First-principles data

Crystal  Symmetry  Theory  net magnetization [μB per atom]
Ti₂NpO₆  C2/m, monoclinic  r2SCAN  0.00
Co₃SeS  R3, rhombohedral  r2SCAN  0.00